Computed values

CsBiCdCl$_{6}$ (space group P312) was studied in r2SCAN shifted to the HSE06 gap with spin–orbit coupling, where its refractive index n (λ → ∞) equals 1.81, its electronic part of the relative permittivity (ε$_{el}$) equals 3.26, its n at 589 nm equals 1.87, its Δn (long-wavelength limit) equals 0.020, its Δn(589 nm) equals 0.026 and its V-number equals 17. C$_{13}$H$_{14}$N$_{2}$O (space group P$\bar{1}$) was studied in r2SCAN+rVV10, where its volume per atom equals 8.7 Å³/atom. Within r2SCAN shifted to the HSE06 gap, KGa$_{2}$VO$_{6}$ (space group C2/c) is found to have a refractive index for 589 nm light polarised at an angle of 35° to the a-axis of 1.86, a b-axis refractive index at 589 nm of 1.87 and a principal refractive index at 589 nm (axis inclined 11° to c) of 1.87. PtGa$_{2}$Al (space group Cmcm) was studied in DFT (r2SCAN), where its Pt 5d orbital occupancy per atom equals 8.9, its mean energy of the filled platinum 5d states measured from the Fermi level equals -4.55 eV, its Ga 4s orbital occupancy per atom equals 1.1, its mean energy of the filled gallium 4s states measured from the Fermi level equals -6.86 eV, its Ga 4p orbital occupancy per atom equals 2.2 and its mean energy of the filled gallium 4p states measured from the Fermi level equals -4.25 eV. BiInSeS2 (space group P21/m) was studied in r2SCAN+rVV10, where its magnitude of C$_{Q}$(In) equals 103 MHz, its frequency of the uppermost In NQR line equals 15.8 MHz, its V$_{zz}$ at the Se nucleus equals 2.57 ×10²¹ V/m² and its η$_{Q}$(Se) equals 0.07. Within DFT (r2SCAN), YbIn3 (space group Pm-3m) is found to have a calculated E$_{g}$ (with SOC) of 0.00 eV. CaNiO(AsO4) (space group P212121) was studied in r2SCAN+U, where its hull distance equals 55 meV per atom and its ρ equals 4.47 g/cm³. KTl (space group P6$_{3}$/mmc) was studied in DFT (LDA) (remark: doubtful: it includes the strain energy of another functional's geometry), where its E$_{form}$ equals -0.13 eV/atom. Experiment gives KTl (Cmce) a formation enthalpy of -13.5 kcal/mol (298 K). The (001) face of Fe$_{6}$GeSi (space group P4/mmm) (terminated by FeGe over 2 Fe) was studied in DFT (r2SCAN), where its electron work function equals 4.04 eV. Within r2SCAN+rVV10, amorphous B54H46 at 1.792 g/cm³ (remark: a learned potential made the glass) is found to have a Young's modulus of 161.882 GPa, a mean coordination number ⟨r⟩ of 6.275, a mean nearest-neighbour bond distance of 1.756 Å, a formation energy of 0.076 eV/atom and a P of 17.129 GPa. Within r2SCAN+rVV10, Tl$_{4}$Nd$_{3}$TmS$_{8}$ (space group R$\bar{3}$m) is found to have a ⟨V$_{Bader}$⟩(Tl) of 30.1 Å^3, a ⟨V$_{Bader}$⟩(Nd) of 19.0 Å^3, a ⟨V$_{Bader}$⟩(Tm) of 14.8 Å^3 and a ⟨V$_{Bader}$⟩(S) of 29.9 Å^3. Within r2SCAN+rVV10, CsIn7S9 (space group Pmmn) (at 300 K) is found to have a 3rd-order/2nd-order force ratio in percent for thermal displacements with classical statistics of 20, a Γ$_{4ph}$ as a percentage of Γ$_{total}$ for heat-carrying phonons of 16 and a Wigner coherence term as a percentage of total κ$_{L}$ of 15. InAl$_{4}$SbAs$_{4}$ (space group Imm2) (biaxial ε$_{∥}$ = +0.5%, (001) plane) was studied in DFT-PBEsol, where its total energy per atom referenced to zero strain equals 0.361 meV per atom and its average in-plane stress (tensile positive) equals 0.460 GPa. Within DFT (r2SCAN), Sc$_{6}$Ag$_{5}$In (space group Cmmm) is found to have a modulus of rigidity of 36.2 GPa, a Young's modulus of 95.1 GPa, a Poisson ratio of 0.32, a ρ of 6.28 g/cm³, a modulus of hydrostatic compression of 85.9 GPa and a universal anisotropy of 1.2. Ni$_{5}$Al (space group Cmmm) (-4.5% strain along [001], no Poisson relaxation) was studied in DFT (LDA), where its near-Fermi-level density of states (DOS, window half-width ≈ 0.2 eV) equals 1.169 states/eV per atom, its spin polarization near the Fermi level equals -35.60 % and its highest spin magnetic moment among all atomic sites equals 0.230 μ_B. Sr$_{3}$AgIn (space group Cmcm) was studied in DFT (r2SCAN), where its V$_{zz}$ at the Ag nucleus equals 1.74 ×10²¹ V/m², its η$_{Q}$(Ag) equals 0.36, its V$_{zz}$ at the In nucleus equals 0.80 ×10²¹ V/m², its η$_{Q}$(In) equals 0.80, its magnitude of C$_{Q}$(In) equals 14.9 MHz and its frequency of the uppermost In NQR line equals 2.36 MHz. Within r2SCAN with HSE06 band edges, Fe on Zn's site in Sr2ZnS3 (space group Pnma) (in the growth that favours it most) is found to have a formation energy with the Fermi level at midgap of 0.01 eV. Within r2SCAN+U+rVV10 shifted to the HSE06 gap, KTiI$_{3}$ (space group P1) is found to have a principal refractive index at 589 nm (axis inclined 9° to c) of 2.01, an index of refraction at 589 nm for light polarized almost perpendicular to the ac-plane of 2.02 and a RI at 589 nm (along a) of 2.10. La$_{2}$AgZn (space group Fm$\bar{3}$m) was studied in DFT (r2SCAN), where its volume-specific absorption cross-section σ$_{abs}$/V of a small sphere in H₂O (400–700 nm) equals 25 μm²/μm³ and its volume-specific absorption cross-section σ$_{abs}$/V of a small sphere in H₂O (700–1350 nm) equals 6.3 μm²/μm³. Within DFT (r2SCAN), Ba$_{2}$CrN$_{3}$ (space group P$\bar{1}$) is found to have a net spin moment of 0.00 μ_B/atom. Ca$_{3}$SiO$_{4}$Br$_{2}$ (space group P$\bar{1}$) was studied in DFT (r2SCAN), where its 44 component of the elastic stiffness tensor in Voigt notation equals 14.5 GPa, its 55 component of the elastic stiffness tensor in Voigt notation equals 19.3 GPa, its 66 component of the elastic stiffness tensor in Voigt notation equals 9.9 GPa, its 14 component of the elastic stiffness tensor in Voigt notation equals -0.3 GPa, its 15 component of the elastic stiffness tensor in Voigt notation equals -6.3 GPa and its 16 component of the elastic stiffness tensor in Voigt notation equals 1.0 GPa. Al3Sc(111) on LiCl(001) (rock salt structure) was studied in r2SCAN+rVV10 with HSE06 band edges, where its n-type Schottky barrier height equals 3.48 eV. MgZnGe2O6 (space group R3) was studied in rigid-ion Morse (force field), where its elastic-constant Debye temperature T$_{D}$ equals 621.4 K. Ta$_{5}$Au$_{3}$ (space group P4/mmm) (constrained to the Zr$_{5}$Au$_{3}$ lattice) was studied in DFT (r2SCAN), where its calculated band-gap energy equals 0.00 eV. Within G0W0 with spin-orbit coupling, Bi$_{4}$GeSe$_{7}$ (space group P$\bar{3}$m1) is found to have a calculated band-gap energy of 0.33 eV. Rb$_{3}$Tm$_{2}$SbTe$_{6}$ (space group C2/m) was studied in r2SCAN+rVV10 shifted to the HSE06 gap (remark: 4f levels left out), where its calculated blueshift of the absorption onset from the bandgap equals 0.12 eV, its direct absorption edge (α = 10 μm⁻¹) equals 2.62 eV, its direct absorption coefficient at 589 nm equals 0.00 per μm and its ideal solar cell efficiency for a 0.5 μm thick absorber with direct absorption only equals 9.7 %. GeC2Br2 (space group P-3m1) was studied in r2SCAN+D4, where its net spin moment equals 0.00 μ_B/atom. La$_{2}$Pt$_{3}$P (space group Fmmm) was studied in DFT (r2SCAN), where its ρ equals 11.20 g/cm³, its energy relative to the most stable decomposition products equals 27 meV per atom, its cohesive energy equals 6.05 eV/atom and its DOS at the Fermi level equals 0.39 per eV per atom. Within DFT-PBEsol, lonsdaleite Si is found to have a lowest Γ-point phonon frequency excluding acoustic modes (imaginary reported as negative) of 93.17 1/cm. Within PET-OMat-S (machine-learned potential), HfPd6Ag (space group Amm2) is found to have an E$_{form}$ of -0.48 eV/atom. The (0001) face of SrNi(SeO$_{4}$)$_{2}$ (space group R$\bar{3}$) (terminated by half a plane of Sr over O, from the bulk band edges) was studied in hybrid DFT (HSE06), where its CBM depth below vacuum equals 1.68 eV. Positive charge carriers (holes) in CuInTeS (space group Cc) was studied in r2SCAN with spin–orbit coupling (remark: The undoped crystal's own electrons and holes change the coefficient by 10 μV/K or more up to 10¹⁸ per cm³ at 600 K and up to 10¹⁹ at 900 K, and the second set's often at heavier doping and lower temperature too. Those values, of which some even have their sign reversed, hang on the gap, and on giving electrons and holes the same relaxation time. r2SCAN usually makes a gap too narrow. HSE06 gives these bands a gap of 1.00 eV), where its highest power factor normalised by the relaxation time at 300 K with a Seebeck coefficient of magnitude no less than 100 microvolts per K equals 9.4 ×10¹⁰ W/(m K² s).